Simulation summary

Zr₃Si (space group Pm3̄m) by PET-OMAD-S (machine-learned potential) → atomic volume 19.0 Å³ per atom
3R-cuprous aluminate by DFT-PBE → computed lowest direct bandgap 2.586 eV
Zn₂P₂Se₆ (zinc phosphorus triselenide) (space group P3̄1c) by DD-RSH-CAM with spin-orbit coupling → computed difference between the lowest direct and fundamental band gaps (E_dir − E_g) in DD-RSH-CAM 0.17 eV
ZnTi₃N₂ (space group P6₃/mmc) by DFT (r2SCAN) → mass per unit volume 5.53 g cm⁻³, formation energy with respect to competing phases 43 meV/atom, E_coh 5.59 eV atom⁻¹, electronic density of states at the Fermi level N(E_F) 0.38 per eV per atom
Sc₆Nb₂C₅ (space group R3̄m) by r²SCAN+rVV10 → current spin polarization (I_maj − I_min)/(I_maj + I_min) 0.0 %, v_F (rms) 3.85 10⁵ m/s, minimum plasma frequency over all directions 0.62 eV, resistivity scaling figure of merit ρ_0 × λ 20.2 10⁻¹⁶ Ω m², ρλ figure of merit along the optimum axis 13.6 10⁻¹⁶ Ω m², ρ × λ (worst-case axis) 521.7 10⁻¹⁶ Ω m²
Tl₃InCl₄ (space group P4mm) by r²SCAN+rVV10 (remark: without LO-TO splitting) → highest optical phonon frequency at Γ 180 cm-1
Al₂GeSiO₇(010) surface (space group Cm), 11.8 Å thin film by HSE06@PBE → surface electron affinity (EA) 3.72 eV
L12 ScAl3 (space group Pm-3m), at 2.5 GPa by PBE+D2 → lowest zone-centre optic mode frequency (negative when imaginary) 228.6 cm-1
Au3PS3 (space group R3c) by DFT-PBEsol → static relative permittivity 11.1
Nd₂UO₆ (space group P3̄m1) by DFT (r2SCAN) (remark: without LO-TO splitting) → highest optical phonon frequency at Γ 697 cm-1
Zr₅RuSn₂ (space group I4/mcm) by r²SCAN+rVV10 → current spin polarization (I_maj − I_min)/(I_maj + I_min) 11 %, v_F (rms) 2.36 10⁵ m/s, minimum plasma frequency over all directions 1.93 eV, resistivity scaling figure of merit ρ_0 × λ 22.3 10⁻¹⁶ Ω m², ρλ figure of merit along the optimum axis 14.4 10⁻¹⁶ Ω m², ρ × λ (worst-case axis) 30.8 10⁻¹⁶ Ω m²
TaBO₄ (tantalum borate) (space group I4₁/amd) by evGW0 from PBE → evGW0 direct band gap 5.78 eV